* Ba2ZnBi2 (space group Ibam), Tb on Ba's site, in the growth that favours it most: r2SCAN+rVV10 with HSE06 band edges energy of defect formation with the Fermi level at the gap centre 1.04 eV
* Ag2CdGeTe2Se2 (space group C2), Se on Te's site, in the growth that favours it most: r2SCAN+rVV10 with HSE06 band edges energy of defect formation with the Fermi level at the gap centre 0.11 eV
* niobium trisulfide (space group P2$_{1}$/c, no. 14), Nb monovacancy ($\mathrm{V_{Nb}}$), lattice site 4e (0.35, 0.64, 0.32), growth environment where the defect forms most readily: r2SCAN+rVV10 with HSE06 band edges (remark: further charges may be stable) energy of defect formation with the Fermi level at the gap centre 0.81 eV
* CaSi(BO$_{3}$)$_{2}$ (space group R$\bar{3}$, no. 148), substitutional Al impurity at the Si site ($\mathrm{Al_{Si}}$), Δμ at the growth limit of lowest defect ΔH$_{f}$: r2SCAN with HSE06 band edges energy of defect formation with the Fermi level at the gap centre -1.17 eV
* thallium neodymium sulfide (TlNdS$_{2}$) (space group R$\bar{3}$m, no. 166), substitutional F impurity at the S site ($\mathrm{F_{S}}$), Δμ at the growth limit of lowest defect ΔH$_{f}$: r2SCAN+rVV10 with HSE06 band edges energy of defect formation with the Fermi level at the gap centre 1.32 eV
* hafnium rhodium iridium arsenide (Hf$_{2}$RhIrAs$_{2}$) (space group Pm, no. 6), substitutional Sn impurity at the As site ($\mathrm{Sn_{As}}$), Wyckoff site 1b, x = 0.62, y = 0.5, z = 0.38, growth conditions minimizing the defect formation energy: r2SCAN with HSE06 band edges energy of defect formation with the Fermi level at the gap centre 0.17 eV
* Nb2P4O15 (space group P21), interstitial H, in the growth that favours it most: r2SCAN with HSE06 band edges energy of defect formation with the Fermi level at the gap centre -0.71 eV
* copper hafnium selenide (Cu$_{2}$HfSe$_{3}$) (space group C2/m, no. 12), Cu monovacancy ($\mathrm{V_{Cu}}$), 4i site, fractional coordinates 0.29, 0, 0.56, growth regime where this defect forms most readily: r2SCAN with HSE06 band edges energy of defect formation with the Fermi level at the gap centre -0.01 eV
* Ti$_{3}$GeO$_{8}$ (space group C222, no. 21), Ti monovacancy ($\mathrm{V_{Ti}}$), 4k site at (0.25, 0.25, 0.75), growth conditions most favorable to the defect: r2SCAN with HSE06 band edges energy of defect formation with the Fermi level at the gap centre 5.15 eV
* silicon, interstitial Au ($\mathrm{Au_{i}}$), Δμ at the growth limit of lowest defect ΔH$_{f}$: r2SCAN with HSE06 band edges energy of defect formation with the Fermi level at the gap centre 2.81 eV
* Ba4PtTi2O10 (space group Cmce), Pt on Ti's site, in the growth that favours it most: r2SCAN with HSE06 band edges (remark: further charges may be stable) energy of defect formation with the Fermi level at the gap centre 0.00 eV
* silver gallium aluminum sulfide (Ag$_{2}$GaAlS$_{4}$) (space group I$\bar{4}$, no. 82), Ag monovacancy ($\mathrm{V_{Ag}}$), growth environment most conducive to this defect, lattice site 2c (0, 0.5, 0.25): r2SCAN with HSE06 band edges (remark: further charges may be stable) energy of defect formation with the Fermi level at the gap centre -0.03 eV
* In2AlAs3 (space group I-4m2), Si on Al's site, in the growth that favours it most: r2SCAN+rVV10 with HSE06 band edges energy of defect formation with the Fermi level at the gap centre 0.35 eV
* copper gallium aluminum selenide (Cu$_{3}$GaAl$_{2}$Se$_{6}$) (space group C2, no. 5), substitutional Mg impurity at the Al site ($\mathrm{Mg_{Al}}$), Wyckoff site 2b, x = 0, y = 0.75, z = 0.5, growth conditions minimizing the defect formation energy: r2SCAN with HSE06 band edges energy of defect formation with the Fermi level at the gap centre 0.03 eV
* Sr2V2O7 (space group C2/m), La on Sr's site, in the growth that favours it most: r2SCAN with HSE06 band edges energy of defect formation with the Fermi level at the gap centre 0.14 eV
* InSb$_{2}$S$_{4}$Cl (space group C2/m, no. 12), substitutional Sn impurity at the Sb site ($\mathrm{Sn_{Sb}}$), 4i site, fractional coordinates 0.45, 0, 0.22, growth regime where this defect forms most readily: r2SCAN+rVV10 with HSE06 band edges (remark: further charges may be stable) energy of defect formation with the Fermi level at the gap centre 0.23 eV